Simulation summary

formula  symmetry  system  method  result
Li$_{3}$Tl$_{2}$Br$_{5}$  C2/m, No. 12  +1% biaxial (001) strain at constant perpendicular cell length  r2SCAN  minimum optical phonon frequency ω$_{min}$ at the Γ point (imaginary modes negative) 27.29 cm⁻¹; average electronic part of the relative permittivity 3.631; n$_{avg}$ (long-wavelength limit, mean over directions) 1.906
Sb$_{2}$Se$_{3}$(101) deposited on Ge(110), coincidence cell 3  -  -  r2SCAN+rVV10  work of separation W$_{sep}$ 0.844 J m⁻²; shortest nearest-neighbour distance across the interface 2.47 Å; interface dipole barrier 0.254 eV
Rb$_{2}$HfFBr$_{5}$  I4mm, No. 107  -  HSE06  computed minimum direct band gap 4.331 eV
bismuth sulphate (Bi$_{2}$(SO$_{4}$)$_{3}$)  C2/c, No. 15  -  r2SCAN  mean vibrational wavenumber of the Bi sublattice 89 cm⁻¹; mean vibrational wavenumber of the S sublattice 671 cm⁻¹; mean vibrational wavenumber of the O sublattice 493 cm⁻¹